{"compound": "Zr3Ni4Ge4", "space_group": "Immm", "method": "r2SCAN", "distance to the convex hull [meV atom⁻¹]": 0.0, "atomization energy per atom [eV per atom]": 5.41, "density of states at the Fermi energy [per eV per atom]": 0.28, "unenhanced Sommerfeld coefficient γ [mJ/(mol K²)]": 7.4, "ρ [g/cm^3]": 8.06}
{"compound": "BaMg2AgGe", "space_group": "I4mm", "method": "r2SCAN", "distance to the convex hull [meV atom⁻¹]": 62, "atomization energy per atom [eV per atom]": 2.85, "density of states at the Fermi energy [per eV per atom]": 0.41, "unenhanced Sommerfeld coefficient γ [mJ/(mol K²)]": 4.85, "ρ [g/cm^3]": 4.76}
{"compound": "NbCrP", "space_group": "P-62m", "method": "r2SCAN", "distance to the convex hull [meV atom⁻¹]": 25, "atomization energy per atom [eV per atom]": 5.17, "density of states at the Fermi energy [per eV per atom]": 0.52, "unenhanced Sommerfeld coefficient γ [mJ/(mol K²)]": 3.69, "ρ [g/cm^3]": 7.12}
{"compound": "VNiGa2", "space_group": "P4/mmm", "method": "r2SCAN", "distance to the convex hull [meV atom⁻¹]": 40, "atomization energy per atom [eV per atom]": 4.08, "density of states at the Fermi energy [per eV per atom]": 0.33, "unenhanced Sommerfeld coefficient γ [mJ/(mol K²)]": 3.12, "ρ [g/cm^3]": 7.93}
{"compound": "Ba4PtSn", "space_group": "C2/c", "method": "r2SCAN", "distance to the convex hull [meV atom⁻¹]": 103, "atomization energy per atom [eV per atom]": 3.49, "density of states at the Fermi energy [per eV per atom]": 0.68, "unenhanced Sommerfeld coefficient γ [mJ/(mol K²)]": 9.66, "ρ [g/cm^3]": 5.53, "SOC-corrected formation energy [eV per atom]": -0.624}
{"compound": "MgHfIrCu", "space_group": "F-43m", "method": "r2SCAN", "distance to the convex hull [meV atom⁻¹]": 59, "atomization energy per atom [eV per atom]": 5.30, "density of states at the Fermi energy [per eV per atom]": 0.59, "unenhanced Sommerfeld coefficient γ [mJ/(mol K²)]": 5.56, "ρ [g/cm^3]": 11.91, "SOC-corrected formation energy [eV per atom]": -0.520}
{"compound": "Y2Pd3AgGa4", "space_group": "P-4m2", "method": "r2SCAN", "distance to the convex hull [meV atom⁻¹]": 50, "atomization energy per atom [eV per atom]": 4.20, "density of states at the Fermi energy [per eV per atom]": 0.53, "unenhanced Sommerfeld coefficient γ [mJ/(mol K²)]": 12.4, "ρ [g/cm^3]": 7.87}
{"compound": "La4YCu5", "space_group": "P4/mmm", "method": "r2SCAN", "distance to the convex hull [meV atom⁻¹]": 49, "atomization energy per atom [eV per atom]": 4.06, "density of states at the Fermi energy [per eV per atom]": 0.70, "unenhanced Sommerfeld coefficient γ [mJ/(mol K²)]": 16.4, "ρ [g/cm^3]": 6.79}
{"compound": "BaGa(PO4)2", "space_group": "C2/m", "method": "r2SCAN", "distance to the convex hull [meV atom⁻¹]": 83, "atomization energy per atom [eV per atom]": 5.32, "density of states at the Fermi energy [per eV per atom]": 0.29, "unenhanced Sommerfeld coefficient γ [mJ/(mol K²)]": 8.3, "ρ [g/cm^3]": 4.08}
{"compound": "Ca2Sn2Bi", "space_group": "P4/mbm", "method": "r²SCAN+rVV10", "distance to the convex hull [meV atom⁻¹]": 64, "atomization energy per atom [eV per atom]": 3.43, "density of states at the Fermi energy [per eV per atom]": 0.23, "unenhanced Sommerfeld coefficient γ [mJ/(mol K²)]": 2.75, "ρ [g/cm^3]": 5.86, "SOC-corrected formation energy [eV per atom]": -0.646}
{"compound": "Ca3Ni4In4", "space_group": "I-43m", "method": "r2SCAN", "distance to the convex hull [meV atom⁻¹]": 15, "atomization energy per atom [eV per atom]": 3.49, "density of states at the Fermi energy [per eV per atom]": 0.47, "unenhanced Sommerfeld coefficient γ [mJ/(mol K²)]": 12.1, "ρ [g/cm^3]": 5.84}
{"compound": "Zr6C2N", "space_group": "P42/mnm", "method": "r2SCAN", "distance to the convex hull [meV atom⁻¹]": 52, "atomization energy per atom [eV per atom]": 6.94, "density of states at the Fermi energy [per eV per atom]": 0.65, "unenhanced Sommerfeld coefficient γ [mJ/(mol K²)]": 13.86, "ρ [g/cm^3]": 6.42}
{"compound": "La2PtSi", "space_group": "P21/m", "method": "r2SCAN", "distance to the convex hull [meV atom⁻¹]": 43, "atomization energy per atom [eV per atom]": 5.56, "density of states at the Fermi energy [per eV per atom]": 0.50, "unenhanced Sommerfeld coefficient γ [mJ/(mol K²)]": 4.72, "ρ [g/cm^3]": 7.98, "SOC-corrected formation energy [eV per atom]": -0.994}
{"compound": "LaRuPtGa2", "space_group": "P4/nmm", "method": "r2SCAN", "distance to the convex hull [meV atom⁻¹]": 6, "atomization energy per atom [eV per atom]": 5.13, "density of states at the Fermi energy [per eV per atom]": 0.65, "unenhanced Sommerfeld coefficient γ [mJ/(mol K²)]": 7.60, "ρ [g/cm^3]": 9.86, "SOC-corrected formation energy [eV per atom]": -0.805}
{"compound": "Ni5GeB2", "space_group": "I4/mcm", "method": "r2SCAN", "distance to the convex hull [meV atom⁻¹]": 50, "atomization energy per atom [eV per atom]": 5.19, "density of states at the Fermi energy [per eV per atom]": 0.47, "unenhanced Sommerfeld coefficient γ [mJ/(mol K²)]": 8.88, "ρ [g/cm^3]": 8.29}
{"compound": "Sr8PtN4", "space_group": "R-3m", "method": "r²SCAN+rVV10", "distance to the convex hull [meV atom⁻¹]": 19, "atomization energy per atom [eV per atom]": 3.87, "density of states at the Fermi energy [per eV per atom]": 0.13, "unenhanced Sommerfeld coefficient γ [mJ/(mol K²)]": 4.0, "ρ [g/cm^3]": 4.44, "SOC-corrected formation energy [eV per atom]": -0.715}
{"compound": "MnFe3As4", "space_group": "Pm", "method": "r2SCAN", "distance to the convex hull [meV atom⁻¹]": 38, "atomization energy per atom [eV per atom]": 3.74, "density of states at the Fermi energy [per eV per atom]": 0.29, "unenhanced Sommerfeld coefficient γ [mJ/(mol K²)]": 5.52, "ρ [g/cm^3]": 7.37}
{"compound": "A-site-ordered perovskite CaCu3Cr4O12", "method": "r²SCAN+U", "distance to the convex hull [meV atom⁻¹]": 20, "density of states at the Fermi energy [per eV per atom]": 0.55, "unenhanced Sommerfeld coefficient γ [mJ/(mol K²)]": 26.0, "ρ [g/cm^3]": 5.52}
{"compound": "NbTcSi", "space_group": "P-62m", "method": "r2SCAN", "distance to the convex hull [meV atom⁻¹]": 0.0, "atomization energy per atom [eV per atom]": 6.47, "density of states at the Fermi energy [per eV per atom]": 0.79, "unenhanced Sommerfeld coefficient γ [mJ/(mol K²)]": 5.58, "ρ [g/cm^3]": 8.22}
{"compound": "Ti4Zn3Al2", "space_group": "C2/m", "method": "r2SCAN", "distance to the convex hull [meV atom⁻¹]": 110, "atomization energy per atom [eV per atom]": 3.62, "density of states at the Fermi energy [per eV per atom]": 0.49, "unenhanced Sommerfeld coefficient γ [mJ/(mol K²)]": 10.35, "ρ [g/cm^3]": 5.18}
{"compound": "BiInSn2Te4", "space_group": "I-4m2", "method": "r²SCAN+rVV10", "distance to the convex hull [meV atom⁻¹]": 48, "atomization energy per atom [eV per atom]": 3.03, "density of states at the Fermi energy [per eV per atom]": 0.21, "unenhanced Sommerfeld coefficient γ [mJ/(mol K²)]": 3.92, "ρ [g/cm^3]": 7.00, "SOC-corrected formation energy [eV per atom]": -0.266}
{"compound": "Cr4GeSe8", "space_group": "R-3m", "method": "r2SCAN", "distance to the convex hull [meV atom⁻¹]": 88, "atomization energy per atom [eV per atom]": 3.55, "density of states at the Fermi energy [per eV per atom]": 0.43, "unenhanced Sommerfeld coefficient γ [mJ/(mol K²)]": 13.1, "ρ [g/cm^3]": 5.30}
{"compound": "ZrTi2Se4", "space_group": "C2/m", "method": "r2SCAN", "distance to the convex hull [meV atom⁻¹]": 37, "atomization energy per atom [eV per atom]": 5.00, "density of states at the Fermi energy [per eV per atom]": 0.38, "unenhanced Sommerfeld coefficient γ [mJ/(mol K²)]": 6.23, "ρ [g/cm^3]": 5.59}
{"compound": "NaCrPaS4", "space_group": "Imma", "method": "r2SCAN", "distance to the convex hull [meV atom⁻¹]": 79, "atomization energy per atom [eV per atom]": 4.73, "density of states at the Fermi energy [per eV per atom]": 0.27, "unenhanced Sommerfeld coefficient γ [mJ/(mol K²)]": 4.41, "ρ [g/cm^3]": 4.47, "SOC-corrected formation energy [eV per atom]": -1.481}